CaY2Au3In3 in Amm2; r2SCAN; formation energy -0.83 eV per atom
Ca2Ge3O8 in C2/m, (100) slab, Ca-terminated, with 4 O beneath, from the bulk band edges; r2SCAN; surface ionization energy 3.42 eV
K2AlH4F in P4/mmm; r2SCAN; energy above hull 38 meV/atom; cohesive energy 2.86 eV/atom; density 1.67 g/cm³
Ga2Al2BSb5 in R3m; PBEsol; volume 26.7 Å³ per atom
SrRuH8 in I4_1/acd; r2SCAN; magnetic moment 0.00 μB per atom
VTaGe in I4/mmm; r²SCAN-L; volume 16.3 Å³ per atom
ZrPd2Si2 in Cmc2_1, (010) slab, slab thickness = 22.4 Å; HSE12s; work function 4.30 eV
Hg2Ta2O7 in Fd-3m; r²SCAN + SOC; valence spin splitting 0.00 meV; valence spin splitting coefficient α 0.00 eV Å; conduction spin splitting 0.00 meV; conduction spin splitting coefficient α 0.00 eV Å
amorphous Ge0.4As0.25S0.35; r²SCAN+rVV10 (remark: a learned potential made the glass; this method failed its lab check; its conductivities tend to be low); Allen-Feldman thermal conductivity at 300 K 0.243 W/(m K); thermal diffusivity at 300 K 0.155 mm²/s
Ge3As2Te6 in R-3m; r²SCAN+rVV10; hole mass (in the ab plane) 0.14 m_e; hole mass (along c) 0.88 m_e
Zn2Fe3CrO8 in R-3m; spin-polarised G0W0 from HSE06 (with r²SCAN+U's spin-orbit coupling added); splitting of the conduction edge between the spins by G0W0 from HSE06 with spin-orbit coupling 1.43 eV; band gap by G0W0 from HSE06 with spin-orbit coupling 3.60 eV; margin from the conduction edge up to the lowest empty d level by G0W0 from HSE06 with spin-orbit coupling 0.00 eV
Y3Cu2Sn4 in C2/m; r2SCAN; interband ε2 (0.5 eV) 35; interband ε2 (0.75 eV) 28; interband ε2 (1 eV) 21; interband ε2 (1.25 eV) 21; interband ε2 (1.5 eV) 25; interband ε2 (2 eV) 21